According to r2SCAN+U, Co2As2O7 (space group No. 8) has a mean Co spin magnetic moment including the spin polarization it induces of 3 μ_B.
At the r2SCAN level, LuCo3B2 (space group No. 191) shows a mean Co spin magnetic moment including the spin polarization it induces of 0.36 μ_B.
According to r2SCAN, La2Co2Ga (space group No. 71) (remark: The state that began with all its spins parallel has lost its moments, and lies 48 meV per spin above this order in r2SCAN, which is far less than parallel spins do in the model. So its spins don't follow the model, and none of these values can be relied on) has a mean Co spin magnetic moment including the spin polarization it induces of 0.74 μ_B.
According to r2SCAN+U+rVV10, Sn2VBr6 (space group No. 14) has a mean V spin magnetic moment including the spin polarization it induces of 3 μ_B.
According to r2SCAN+U+rVV10, NiZrBr6 (space group No. 162) has a mean Ni spin magnetic moment including the spin polarization it induces of 2 μ_B.
At the r2SCAN level, Mo3Mn (space group No. 223) shows a mean Mn spin magnetic moment including the spin polarization it induces of 2.84 μ_B.
According to r2SCAN+U+rVV10, MgMnInCl5 (space group No. 15) has a mean Mn spin magnetic moment including the spin polarization it induces of 5 μ_B.
According to r2SCAN, ZrCrAl6 (space group No. 123) has a mean Cr spin magnetic moment including the spin polarization it induces of 2.4 μ_B.
According to r2SCAN, La2CoPtN (space group No. 123) has a mean Co spin magnetic moment including the spin polarization it induces of 1.33 μ_B.
At the r2SCAN level, M-type GdTaO4 (space group C2/c) shows a mean Gd spin magnetic moment including the spin polarization it induces of 7 μ_B.
At the r2SCAN level, zinc-blende CoO (space group F-43m) shows a mean Co spin magnetic moment including the spin polarization it induces of 2.79 μ_B.
At the r2SCAN level, Pt2VGe (space group No. 51) shows a mean V spin magnetic moment including the spin polarization it induces of 1.4 μ_B.
According to r2SCAN+U, NiAlF5 (space group No. 71) has a mean Ni spin magnetic moment including the spin polarization it induces of 2 μ_B.
At the r2SCAN+U level, NiInGaF6 (space group P312) shows a mean Ni spin magnetic moment including the spin polarization it induces of 2 μ_B.
At the r2SCAN+rVV10 level, KLiOsBr6 (space group No. 163) shows a mean Os spin magnetic moment including the spin polarization it induces of 2 μ_B.
At the r2SCAN level, BaCu2(AsO4)2 (space group No. 14) shows a mean Cu spin magnetic moment including the spin polarization it induces of 1 μ_B.
According to r2SCAN, RbRhTeO6 (space group No. 149) has a mean Rh spin magnetic moment including the spin polarization it induces of 2 μ_B.
At the r2SCAN+U+rVV10 level, TiBr3 (space group No. 2) shows a mean Ti spin magnetic moment including the spin polarization it induces of 1 μ_B.
According to r2SCAN, BaMg4Mn6O15 (space group No. 229) has a mean Mn spin magnetic moment including the spin polarization it induces of 3.65 μ_B.
At the r2SCAN+U level, Ni2O(SO4) (space group No. 141) shows a mean Ni spin magnetic moment including the spin polarization it induces of 2 μ_B.
At the r2SCAN level, Tl2AgMnCl6 (space group No. 87) shows a mean Mn spin magnetic moment including the spin polarization it induces of 3.99 μ_B.
According to r2SCAN+U, CuZn2TeO6 (space group No. 14) has a mean Cu spin magnetic moment including the spin polarization it induces of 1 μ_B.
According to r2SCAN, Y2MgRu2 (space group No. 71) has a mean Ru spin magnetic moment including the spin polarization it induces of 0.40 μ_B.
At the r2SCAN level, FeTiRuO6 (space group No. 163) shows a mean Fe spin magnetic moment including the spin polarization it induces of 4.59 μ_B and a mean Ru spin magnetic moment including the spin polarization it induces of 2.59 μ_B.